First-principles data

We ran G0W0@r2SCAN on chalcopyrite BeSiAs2 (start: r²SCAN) and found that its G0W0-corrected r2SCAN minimum direct band gap is 1.96 eV and its difference between the direct and fundamental band gaps (G0W0 from r2SCAN) is 0.04 eV. We ran G0W0@r2SCAN on Lu2CdSe4 in Fd-3m (start: r²SCAN) and found that its G0W0-corrected r2SCAN minimum direct band gap is 2.02 eV and its difference between the direct and fundamental band gaps (G0W0 from r2SCAN) is 0.00 eV.